DFT results

FeVS4 [I-4] by r2SCAN -> unit cell volume (Z = 2) 281.5 Å³
CoNiSi4 [R-3m] by PBEsol -> unit cell volume (hexagonal axes) 227.7 Å³, number of atoms in the cell 18, volume per atom 12.65 Å³